## HfMoCO in P3m1
PET-OMAD-S (machine-learned potential) results
unit cell volume (Z = 1): 44.57 Å³

## Sr4SbBiO in I4mm
optPBE-vdW results
unit cell volume: 444.9 Å³
number of formula units Z: 2
volume per atom: 31.78 Å³

## NiPt2Ag in R-3m
DFT-r2SCAN results
unit cell volume (hexagonal axes): 355.2 Å³
number of formula units Z: 6
volume per atom: 14.80 Å³

## V6MnRu in Amm2
DFT-r2SCAN results
unit cell volume: 205.9 Å³
number of formula units Z: 2